crystal  symmetry  theory  result
monoclinic copper niobate  -  r²SCAN  second-order elastic constant C46 6.5 GPa
CaLa2HfO6  R3  r²SCAN  second-order elastic constant C11 245 GPa; second-order elastic constant C12 118 GPa; second-order elastic constant C13 66.0 GPa; second-order elastic constant C33 127 GPa; second-order elastic constant C44 59.0 GPa; second-order elastic constant C14 1.8 GPa
orthorhombic LaYRh2In4  Amm2, #38  r²SCAN  second-order elastic constant C44 14.6 GPa; second-order elastic constant C55 46.7 GPa; second-order elastic constant C66 66.9 GPa
PrVO4  I41/amd  r²SCAN  second-order elastic constant C11 223 GPa; second-order elastic constant C12 37.4 GPa; second-order elastic constant C13 79.3 GPa; second-order elastic constant C33 303 GPa; second-order elastic constant C44 39.6 GPa; second-order elastic constant C66 8.4 GPa
rhombohedral Sr2ZnRhO6  R-3, #148  r²SCAN  second-order elastic constant C15 13.7 GPa
tetragonal Ba2ScHO3  I4mm, #107  r²SCAN  second-order elastic constant C11 162 GPa; second-order elastic constant C12 57.1 GPa; second-order elastic constant C13 46.2 GPa; second-order elastic constant C33 117 GPa; second-order elastic constant C44 31.4 GPa; second-order elastic constant C66 67.6 GPa
MnPt5  C2/m  r²SCAN  second-order elastic constant C44 65.3 GPa; second-order elastic constant C55 82.8 GPa; second-order elastic constant C66 82.4 GPa; second-order elastic constant C15 23.2 GPa; second-order elastic constant C25 -24.2 GPa; second-order elastic constant C35 10.1 GPa
orthorhombic BaAgAuSe2  Cmme, #67  r2SCAN+rVV10  second-order elastic constant C44 22.6 GPa; second-order elastic constant C55 24.0 GPa; second-order elastic constant C66 6.5 GPa